As1 Cd3 I1 Mg1 Se2 (space group P1) / LDA (remark: doubtful: it includes the strain energy of another functional's geometry) / energy of mixing ΔE_mix (reference states: Cd4AsSe2I and Mg4AsSe2I, both in space group I-4): -0.054 meV atom⁻¹